Pr3GaC [Pm-3m] was studied in SevenNet-l3i5 (machine-learned potential), where its unit-cell volume equals 135.1 Å³ and its number of formula units Z equals 1.

RuPdGaAl [F-43m] was studied in HSE03, where its conventional cell volume (16 atoms) equals 218.3 Å³.

potassium metaborate (KBO2) [I-42d, tetragonal] was studied in MACE-MPA-0 (machine-learned potential), where its volume of the unit cell equals 164.0 Å³ and its number of atoms in the cell equals 16.

Within PET-OMat-S (machine-learned potential), ZrMo3Fe3Si6 [Cmm2, orthorhombic] (remark: not the ground state) is found to have a conventional cell volume of 373.1 Å³ and a number of atoms in the cell of 26.